Compound	Symmetry	Case	Functional	Remark	Result
CdGeN₂	No. 160	at the lattice parameters of ZnGeN₂	DFT (LDA)	-	electronic DOS in a window of about ±0.2 eV centered on the Fermi energy 0.094 states/eV per atom
Ru2Al3	I4/mmm	-	DFT-r2SCAN	doubtful	electronic DOS in a window of about ±0.2 eV centered on the Fermi energy 0.243 states/eV per atom
TiFe	Pm-3m	-	DFT-r2SCAN	-	electronic DOS in a window of about ±0.2 eV centered on the Fermi energy 0.186 states/eV per atom; ⟨vF⟩ 5.906 10⁵ m/s
hcp La	P63/mmc	-	DFT-PBE	-	electronic DOS in a window of about ±0.2 eV centered on the Fermi energy 1.943 states/eV per atom
body-centered cubic Rb	-	-	DFT-PBE	-	electronic DOS in a window of about ±0.2 eV centered on the Fermi energy 0.892 states/eV per atom; ⟨vF⟩ 7.301 10⁵ m/s
hcp Hf	No. 194	shear strain of +4.5% between the [0001] and [112̄0] directions	DFT-PBEsol	-	electronic DOS in a window of about ±0.2 eV centered on the Fermi energy 0.823 states/eV per atom; ⟨vF⟩ 3.732 10⁵ m/s; orientationally averaged unscreened plasma frequency 4.197 eV; ⟨ρλ⟩ (orientational average) 13.39 10⁻¹⁶ Ω m²; strain-induced change in total energy 7.903 meV/atom; τ_shear 2.409 GPa
AlRhCu₆	No. 187	-	DFT-r2SCAN	-	electronic DOS in a window of about ±0.2 eV centered on the Fermi energy 0.349 states/eV per atom
TaAl₃	No. 123	-	DFT-PBEsol	-	electronic DOS in a window of about ±0.2 eV centered on the Fermi energy 0.421 states/eV per atom; ⟨vF⟩ 5.864 10⁵ m/s; VRH shear modulus G 43.78 GPa; isotropic Young's modulus in the Voigt–Reuss–Hill (VRH) scheme 116.4 GPa; isotropic Poisson ratio (VRH) 0.329; polycrystalline P-wave velocity 5.097 km s⁻¹